We ran r2SCAN+rVV10 on NaLiSn (space group P63/mmc, #194) and found that its volume is 22.2 Å³ per atom.